Within r2SCAN, Rb3AcTa2O8 (space group P-3m1, trigonal) is found to have a nearest neighbours (Ta–O) of 1.80 Å, a nearest neighbours (Ac–O) of 2.49 Å and a nearest neighbours (Rb–O) of 2.61 Å.

Y3IrAu2In3 (space group P-62m, hexagonal) was studied in r2SCAN, where its nearest neighbours (Ir–In) equals 2.77 Å, its nearest neighbours (Au–In) equals 2.91 Å and its nearest neighbours (Y–Ir) equals 3.04 Å.

Within r2SCAN, Li4GdOsO6 (space group C2) is found to have a nearest neighbours (Li–O) of 1.98 Å, a nearest neighbours (Os–O) of 1.98 Å and a nearest neighbours (Gd–O) of 2.26 Å.

Within r2SCAN, Mg2HfTa3N6 (space group C2/m, monoclinic) is found to have a nearest neighbours (Ta–N) of 2.11 Å, a nearest neighbours (Mg–N) of 2.16 Å and a nearest neighbours (Hf–N) of 2.19 Å.

Within r2SCAN, YScMg2Pd4 (space group R-3m) is found to have a nearest neighbours (Sc–Pd) of 2.73 Å, a nearest neighbours (Mg–Pd) of 2.77 Å and a nearest neighbours (Y–Pd) of 2.90 Å.

MnPa4O10 (space group I4/m, tetragonal) was studied in r2SCAN, where its nearest neighbours (Pa–O) equals 2.29 Å and its nearest neighbours (Mn–O) equals 2.37 Å.

In2NpCl6 (space group P4_2/mnm, tetragonal) was studied in r2SCAN+U, where its nearest neighbours (Np–Cl) equals 2.61 Å and its nearest neighbours (In–Cl) equals 3.11 Å.

Within r2SCAN, AlCrS3 (space group Pnma, orthorhombic) is found to have a nearest neighbours (Al–S) of 2.23 Å and a nearest neighbours (Cr–S) of 2.42 Å.